Computed values

1. B20 MnSi in P2_13: PBEsol+DMFT at 600 K with a fixed double counting magnetic-ion PDOS normalized to the total DOS at the poorer DMFT gap edge (0 when the gap is absent or determined by a wide band) 0.00 %, mean persistent Mn moment (DMFT) 0.81 μ_B
2. orthorhombic HfTiV2N4 in Pmm2: GFN1-xTB (tight binding) (remark: without LO-TO splitting) highest Γ-point phonon frequency 639 cm-1
3. tetragonal Ti3TaMn2 in P4/mmm, (1 1 0) surface, 8.4 Å thick film: DFT-HSE06 vacuum work function 4.46 eV
4. orthorhombic Ca3Ni2Ga3 in Cmcm: DFT-r2SCAN density of states at the Fermi energy 0.47 per eV per atom